First-principles data

[r2SCAN+rVV10] lanthanum gallium selenide (La₃GaSe₆) (Cmc2₁): closest Ga–Se contact distance = 2.40 Å, closest La–Se contact distance = 2.91 Å
[r²SCAN] intermetallic HfCu₅Al₇ (Imm2): volume-normalized absorption cross section of a small nanosphere in water (400–700 nm) = 10 μm²/μm³, volume-normalized absorption cross section of a small nanosphere in water (700–1350 nm) = 4.0 μm²/μm³
[r2SCAN+rVV10] copper indium iodide (CuInI₄) (I-4), (101) surface plane (remark: may be polar): surface formation energy = 0.22 J m-2
[r²SCAN] inverse spinel MgIn₂O₄(110) surface (P4₁22): valence band maximum below the vacuum level = 6.11 eV
[r²SCAN] CaFe₂Si₂B (P4/mmm): real relative permittivity (n² − k²) at 633 nm = 4.9, Im(ε) at 633 nm = 12
[r²SCAN] HfZrTiNi₂Pd₂As₄ (Pm): rigidity modulus = 60.9 GPa, Young modulus = 160 GPa, Poisson's coefficient ν = 0.31, density ρ = 8.62 g/cm^3, K = 141 GPa, elastic anisotropy index Aᵁ = 0.20
[r2SCAN+rVV10] Cs3AuHF (P21/m): ΔH_f = -1.12 eV per atom
[r²SCAN] intermetallic MgIn (P4/mmm): ΔH_f = -0.14 eV per atom
[r2SCAN+rVV10] C₁₄H₁₁O₄Rb (C2/c): electron effective mass along b = 2.5 m0, m_e*[001] = 3.1 m0, electron effective mass perpendicular to the bc plane = 6.1 m0
[r²SCAN] intermetallic Ag₄In (Fdd2): ΔH_f = -0.03 eV per atom
[r²SCAN] Pb₂OF₂ (P4₂/nmc): closest Pb–O contact distance = 2.23 Å, closest Pb–F contact distance = 2.53 Å
[r²SCAN] intermetallic SrLaZn₄ (P6/mmm): magnitude of C_Q(La) = 26.5 MHz, max. NQR freq. (La) = 5.68 MHz, electric field gradient V_zz at Zn = 8.10 ×10²¹ V/m², (V_xx − V_yy)/V_zz at the Zn site = 0.00, magnitude of C_Q(Zn) = 23.9 MHz, max. NQR freq. (Zn) = 7.17 MHz
[WC] intermetallic Ag₄Au₅Zn (P2/m): DOS near E_F (about ±0.2 eV) = 0.272 states/eV per atom
[r²SCAN] SnMoO4 (P213): ΔH_f = -1.89 eV per atom
[r2SCAN+rVV10] strontium silicide (Sr₅Si₇) (P2₁/m): bulk elastic modulus = 48 GPa
[r2SCAN+rVV10 with HSE06 band edges] Pnma PtSi(101)/Ia-3 La₂O₃(110) stack (remark: this method failed a lab check: a barrier's change between two metals on one substrate): electron injection barrier = 2.62 eV, hole injection barrier = 2.29 eV
[HSE] KZn4P3 (R-3m), interstitial P (remark: further charges may be stable): acceptor ionization energy (0/−1) = 0.01 eV, (0/−1) defect level below the bottom of the conduction band = 1.19 eV
[r²SCAN] intermetallic Ni₅Al (Cmmm): reflectivity (450 nm) = 62 %, reflectivity (550 nm) = 65 %, reflectivity (633 nm) = 66 %, reflectivity (650 nm) = 67 %
[r²SCAN] BaSi₄O₉ (P321): mean Bader charge on barium atoms = 1.70 e, mean Bader charge on silicon atoms = 3.33 e, mean Bader charge on oxygen atoms = -1.67 e
[r²SCAN] In₄SnC₂Te (P-6m2): density ρ = 7.512 g/cm^3, mean nearest-neighbour (NN) spacing = 2.591 Å, lattice constant a = 3.600 Å, c-axis length = 14.37 Å, ⟨d⟩ from the Te site to its 6 NNs = 3.123 Å
[r²SCAN] intermetallic YZrIr (Pnma): stiffness coefficient c44 = 40.2 GPa, stiffness coefficient c55 = 22.2 GPa, stiffness coefficient c66 = 32.2 GPa
[HSE] Cs₂KCoC₆N₆ (Fm-3m): atomic volume = 24.1 Å³ per atom
[r2SCAN+rVV10 with HSE06 band edges] Li₂In₂SiSe₆ (Cc), Vac(Si) center, in the growth that favours it most (remark: further charges may be stable): charge-state +2 formation energy (E_F at the VB maximum) = -0.27 eV, charge-state +1 formation energy (E_F at the VB maximum) = 0.99 eV, charge-state 0 formation energy (E_F at the VB maximum) = 1.55 eV, charge-state -1 formation energy (E_F at the VB maximum) = 3.46 eV, charge-state -2 formation energy (E_F at the VB maximum) = 5.18 eV, charge-state -3 formation energy (E_F at the VB maximum) = 7.88 eV
[MACE-MPA-0 (machine-learned potential)] YCuMnGe2 (I-4m2), -1.5% uniaxial strain along [110]: atomic volume = 17.4 Å³ per atom